Calculated properties

Crystal, Symmetry, Method, Result
Sc2Ti2SbAs, I4mm, r²SCAN, quadrupole coupling size (Sb) 60.4 MHz; highest NQR line (Sb) 18.1 MHz; field gradient Vzz (As) 0.41 ×10²¹ V/m²; field gradient's asymmetry (As) 0.68; quadrupole coupling size (As) 3.07 MHz; highest NQR line (As) 1.65 MHz
RbSrPuCl6, P-31c, r²SCAN+U, quadrupole coupling size (Sr) 16.5 MHz; highest NQR line (Sr) 2.75 MHz; field gradient Vzz (Cl) 3.27 ×10²¹ V/m²; field gradient's asymmetry (Cl) 0.91; quadrupole coupling size (Cl) 6.47 MHz; highest NQR line (Cl) 3.65 MHz
SrPtCu2, Pmmn, r²SCAN, quadrupole coupling size (Cu) 32.9 MHz; highest NQR line (Cu) 16.4 MHz
laurionite-type barium chloride hydroxide, -, r²SCAN, quadrupole coupling size (O) 8.26 MHz; highest NQR line (O) 2.48 MHz; field gradient Vzz (H) 4.29 ×10²¹ V/m²; field gradient's asymmetry (H) 0.01; quadrupole coupling size (H) 0.297 MHz; highest NQR line (H) 0.223 MHz
ZrTi2AgN, P4/mmm, r²SCAN, quadrupole coupling size (Ti) 47.5 MHz; highest NQR line (Ti) 10.2 MHz; field gradient Vzz (Ag) 0.53 ×10²¹ V/m²; field gradient's asymmetry (Ag) 0.00; field gradient Vzz (N) 0.40 ×10²¹ V/m²; field gradient's asymmetry (N) 0.00
ZrSCl3, P2/c, r²SCAN+rVV10, quadrupole coupling size (S) 34.8 MHz; highest NQR line (S) 17.4 MHz
VPtGe, P2_1/m, r²SCAN, quadrupole coupling size (Ge) 38.3 MHz; highest NQR line (Ge) 6.33 MHz
Ba2Cu2AlF12, P-1, r²SCAN, quadrupole coupling size (Cu) 40.8 MHz; highest NQR line (Cu) 20.6 MHz; field gradient Vzz (Al) -1.70 ×10²¹ V/m²; field gradient's asymmetry (Al) 0.09; quadrupole coupling size (Al) 6.04 MHz; highest NQR line (Al) 1.81 MHz
Sc2Mg, P-3m1, r²SCAN, quadrupole coupling size (Mg) 8.06 MHz; highest NQR line (Mg) 2.42 MHz
SrLa2MgRu, P4/mmm, r²SCAN, quadrupole coupling size (Mg) 15.8 MHz; highest NQR line (Mg) 4.74 MHz; field gradient Vzz (Ru) -16.8 ×10²¹ V/m²; field gradient's asymmetry (Ru) 0.00; quadrupole coupling size (Ru) 187 MHz; highest NQR line (Ru) 56.2 MHz
rhombohedral KIO3, R3m, r²SCAN, quadrupole coupling size (I) 877 MHz; highest NQR line (I) 263 MHz; field gradient Vzz (O) 13.9 ×10²¹ V/m²; field gradient's asymmetry (O) 0.07; quadrupole coupling size (O) 8.57 MHz; highest NQR line (O) 2.57 MHz
SrAlSn3, I4mm, r²SCAN, quadrupole coupling size (Al) 2.92 MHz; highest NQR line (Al) 0.876 MHz
TiCrNi14, P4/mmm, r²SCAN, quadrupole coupling size (Cr) 1.46 MHz; highest NQR line (Cr) 0.732 MHz
CsIn(CO3)2, R-3, r²SCAN, quadrupole coupling size (In) 34.7 MHz; highest NQR line (In) 5.78 MHz; field gradient Vzz (C) 3.00 ×10²¹ V/m²; field gradient's asymmetry (C) 0.00; field gradient Vzz (O) 12.8 ×10²¹ V/m²; field gradient's asymmetry (O) 0.98
Ba2PdAsH, P2_1/m, r²SCAN+rVV10, quadrupole coupling size (H) 0.053 MHz; highest NQR line (H) 0.041 MHz
Ni3CuZn2, P4/mmm, r²SCAN, quadrupole coupling size (Zn) 0.643 MHz; highest NQR line (Zn) 0.193 MHz
Cs2OsBr2Cl4, I4/mmm, r²SCAN+rVV10, quadrupole coupling size (Br) 289 MHz; highest NQR line (Br) 146 MHz; field gradient Vzz (Cl) 17.3 ×10²¹ V/m²; quadrupole coupling size (Cl) 34.2 MHz; highest NQR line (Cl) 17.4 MHz
Sr2Rh5B4, Fmmm, r²SCAN, quadrupole coupling size (B) 0.633 MHz; highest NQR line (B) 0.337 MHz
Ca2Mg2NiAs3, P6_3/mmc, r²SCAN, quadrupole coupling size (Mg) 2.76 MHz; highest NQR line (Mg) 0.829 MHz; field gradient Vzz (Ni) 1.35 ×10²¹ V/m²; field gradient's asymmetry (Ni) 0.00; quadrupole coupling size (Ni) 5.27 MHz; highest NQR line (Ni) 2.64 MHz
Rb2Pt(H2O2)(CN)4, C2/c, r²SCAN, quadrupole coupling size (O) 17.3 MHz; highest NQR line (O) 4.78 MHz; field gradient Vzz (H) 3.08 ×10²¹ V/m²; field gradient's asymmetry (H) 0.23; quadrupole coupling size (H) 0.213 MHz; highest NQR line (H) 0.172 MHz
Pt7InBi2P2, I4/mmm, r²SCAN, quadrupole coupling size (Bi) 222 MHz; highest NQR line (Bi) 37.1 MHz; field gradient Vzz (P) -3.03 ×10²¹ V/m²; field gradient's asymmetry (P) 0.00
MgZr2Ni9, P4/mmm, r²SCAN, quadrupole coupling size (Zr) 1.33 MHz; highest NQR line (Zr) 0.399 MHz
Zr2Ag3Al2, Cmmm, r²SCAN, quadrupole coupling size (Al) 5.51 MHz; highest NQR line (Al) 1.63 MHz
Rh2WIn, P4/mmm, r²SCAN, quadrupole coupling size (In) 87.1 MHz; highest NQR line (In) 14.5 MHz
MgGa2SiN4, I-42m, r²SCAN, quadrupole coupling size (Ga) 4.40 MHz; highest NQR line (Ga) 2.20 MHz; field gradient Vzz (Si) -0.76 ×10²¹ V/m²; field gradient's asymmetry (Si) 0.00; field gradient Vzz (N) -3.60 ×10²¹ V/m²; field gradient's asymmetry (N) 0.24
Ca2CrF6, P4_2/mnm, r²SCAN+U, quadrupole coupling size (Cr) 38.9 MHz; highest NQR line (Cr) 19.6 MHz
K2CuAuBr6, I4/mmm, r²SCAN+rVV10, quadrupole coupling size (Cu) 24.5 MHz; highest NQR line (Cu) 12.2 MHz
CuSb, Cmcm, r²SCAN, quadrupole coupling size (Sb) 325 MHz; highest NQR line (Sb) 97.5 MHz
Ag7Zn2GaSn2, Cmmm, r²SCAN, quadrupole coupling size (Ga) 5.19 MHz; highest NQR line (Ga) 2.61 MHz; field gradient Vzz (Sn) 6.68 ×10²¹ V/m²; field gradient's asymmetry (Sn) 0.58
RbCON4H, P-1, r²SCAN, quadrupole coupling size (H) 0.151 MHz; highest NQR line (H) 0.123 MHz
TbAl2Ge2, P-3m1, r²SCAN, quadrupole coupling size (Ge) 8.74 MHz; highest NQR line (Ge) 1.46 MHz
LiPbBiCl6, P-31c, r²SCAN+rVV10, quadrupole coupling size (Cl) 18.5 MHz; highest NQR line (Cl) 10.1 MHz